Within r²SCAN, Ca2H6Ir (space group P-3m1, no. 164) is found to have a magnetic moment per formula unit of 0.00 μB.

PdTe2 (space group Pnma, no. 62) was studied in PBEsol, where its magnetic moment per formula unit equals 0.00 μB.

Cs2ZrO3 (space group Cmcm) was studied in HSE06, where its magnetic moment per formula unit equals 0.00 μB.

Nb2Ti4Co3 (space group P-3m1) was studied in MS-PBEl (remark: another spin order may be lower), where its magnetic moment per formula unit equals 2.20 μB.